* tetragonal CrMn₂AsN (space group I4̄2m): DFT-r2SCAN elastic constant (C11) 135 GPa, elastic constant (C12) 36.6 GPa, elastic constant (C13) 71.8 GPa, elastic constant (C33) 185 GPa, elastic constant (C44) 45.2 GPa, elastic constant (C66) 70.5 GPa
* orthorhombic K₅H₄F (space group Immm), (100) facet, 7.8-Å-thick slab: DFT-HSE06 surface electron affinity 0.70 eV
* trigonal InSn₂Te₃ (space group P3̄m1): r²SCAN+rVV10 (remark: metallic, and in good metals electrons carry most of the heat) bulk over shear modulus 2.22, longitudinal sound speed 3.38 km/s, transverse sound speed 1.79 km/s, mean sound speed 2.01 km/s, Debye temperature 190 K, minimum lattice thermal conductivity 0.39 W/(m K)
* trigonal LaPtI (space group P3̄m1): rVV10 lowest optical phonon at the zone centre (negative if imaginary) 44.49 cm⁻¹
* trigonal CaMgPd₂Al₂ (space group P3̄m1): DFT-r2SCAN resistivity times mean free path along worst axis 19.0 ×10⁻¹⁶ Ω m²
* cubic YNi₃Co₄O₁₂ (space group Im3̄): r²SCAN+U field gradient Vzz (Co) -1.34 ×10²¹ V/m², field gradient's asymmetry (Co) 0.61, quadrupole coupling size (Co) 13.6 MHz, highest NQR line (Co) 2.80 MHz, field gradient Vzz (O) -11.2 ×10²¹ V/m², field gradient's asymmetry (O) 0.06
* orthorhombic La₄CBiSb (space group Cmcm): r²SCAN+rVV10 log moment slope with log volume 0.93, hydrostatic bulk modulus 56.5 GPa
* hexagonal MoMnGaC (space group P6̄m2): DFT-r2SCAN field gradient Vzz (Mo) 2.61 ×10²¹ V/m², field gradient's asymmetry (Mo) 0.00, quadrupole coupling size (Mo) 1.39 MHz, highest NQR line (Mo) 0.416 MHz, field gradient Vzz (Mn) -1.53 ×10²¹ V/m², field gradient's asymmetry (Mn) 0.00
* monoclinic SrTiGe₂O₇ (space group C2): r²SCAN shifted to the HSE06 gap refractive index at long wavelengths 1.90, electronic permittivity 3.61, refractive index at 589 nm 1.94, birefringence at long wavelengths 0.037, birefringence at 589 nm 0.041, Abbe number 31
* hexagonal InAlO₃ (space group P6₃/mmc), n-type carriers: r²SCAN+SOC Seebeck coefficient at 600 K (doping 1e+18 per cm³) -426 μV/K, Seebeck coefficient at 600 K (doping 1e+19 per cm³) -233 μV/K, Seebeck coefficient at 600 K (doping 1e+20 per cm³) -84 μV/K
* DyAgZrS4 (space group Imma): DFT-r2SCAN formation energy -1.68 eV/atom
* tetragonal Ta₄CuGe (space group I422): DFT-r2SCAN superconducting gap 0.090 meV, London penetration depth 67 nm, coherence length 620 nm, Sommerfeld coefficient with phonon enhancement 11 mJ/(K² mol of formula units), states of both spins at Fermi level 0.52 per eV per atom, plasma energy 3.5 eV